DFT results

compound, symmetry, theory, remark, result
Ta₅SeS₂, P4mm, r²SCAN+D4, -, cell volume (Z = 2) 289.3 Å³
ZrW₂NbC₄, C2/m, PET-OMat-S (machine-learned potential), -, cell volume V (Z = 2) 180.6 Å³
TiFeIrGa, F-43m, HSE06, -, unit-cell volume 210.9 Å³; number of atoms in the cell 16
DyMg7, R-3m, PBE, -, "conventional cell volume (hexagonal axes, Z = 3) 575.5 Å³; volume per atom 23.98 Å³"
PtCu3, Pm-3m, PBEsol, -, volume of the unit cell 49.41 Å³; number of formula units Z 1
SbSeI, P63mc, PET-OMat-S+D3(BJ) (machine-learned potential), -, cell volume V 191.4 Å³; number of formula units Z 2
rock-salt titanium nitride, -, LDA, -, cell volume 72.85 Å³; number of atoms in the cell 8
TlGaF₆, R3̄, r²SCAN, -, unit cell volume (hexagonal axes) 318.3 Å³; number of formula units Z 3; volume per atom 13.26 Å³
Cd4SeS3, P-43m, PBEsol, -, unit cell volume 205.0 Å³; number of formula units Z 1; volume per atom 25.63 Å³
K₂LiCuSe₂, P4̄m2, r²SCAN, -, volume of the unit cell 140.1 Å³; number of atoms in the cell 6; volume per atom 23.35 Å³
Li₂ThCl₆, P3̄1m, r²SCAN+U, -, unit cell volume (Z = 1) 218.7 Å³; volume per atom 24.30 Å³
pyrite titanium dioxide, -, PET-MAD-S 1.6+D3(BJ) (machine-learned potential), -, volume of the conventional unit cell (12 atoms) 113.6 Å³; volume per atom 9.469 Å³
CuMnO₂, P1̄, r²SCAN, -, unit-cell volume 45.88 Å³; number of formula units Z 1; volume per atom 11.47 Å³
MnZn₆CoN₂, I4/mmm, r²SCAN, doubtful: the cell isn't fully relaxed, conventional cell volume (20 atoms) 260.4 Å³
BaTlS6I, P-6m2, r²SCAN+rVV10, -, conventional cell volume 281.1 Å³; number of formula units Z 1
Zr2Mn4P3, P-62m, r²SCAN, -, cell volume V 501.1 Å³; number of formula units Z 4; volume per atom 13.92 Å³
Li₃DyBi₂S₆, C2/m, r²SCAN, -, cell volume (24 atoms) 508.1 Å³
Pt₂Pd₅, C2/m, EAM (force field), -, unit cell volume (Z = 2) 204.9 Å³
Co₂Ag₂Cu, I4mm, r²SCAN, doubtful: it relaxed to a cell whose proportions differ from the given one's by over 8%, cell volume 137.1 Å³; number of formula units Z 2
Ra₂EuSbO₆, Fm3̄m, r²SCAN, -, unit-cell volume (40 atoms) 635.6 Å³; volume per atom 15.89 Å³
TaPt₃, Pm3̄m, TM, -, cell volume V 61.91 Å³; number of formula units Z 1
SrCaP, R3m, PBEsol, -, "cell volume (hexagonal axes, Z = 3) 332.1 Å³; volume per atom 36.90 Å³"
Th8Cd3Cu, P422, SevenNet-0 (machine-learned potential), -, cell volume (Z = 1) 349.4 Å³
NaPbIO₆, P312, HSE06+D3, -, conventional cell volume 123.0 Å³; number of atoms in the cell 9
Zr₃Tl₂B₄, P6̄m2, r²SCAN+rVV10, -, cell volume V (Z = 1) 133.3 Å³
CrFe14Ga, Cmmm, r²SCAN, -, conventional cell volume (Z = 2) 381.8 Å³; volume per atom 11.93 Å³
YNi₄B, P6/mmm, r²SCAN, -, volume of the unit cell (Z = 2) 145.8 Å³
Ti₂Ag, I4/mmm, PBEsol, -, cell volume V 99.60 Å³; number of atoms in the cell 6
strontium hafnate, Pnma, r²SCAN, -, unit cell volume (20 atoms) 272.8 Å³
Sc₃Zr, Pmm2, optB88-vdW, -, volume of the unit cell 93.97 Å³; number of formula units Z 1
L12 MnNi₃, -, MEAM (force field), -, unit cell volume 45.16 Å³; number of formula units Z 1
Ta2VMoC2, P3m1, MACE-MPA-0 (machine-learned potential), -, cell volume V (Z = 1) 76.96 Å³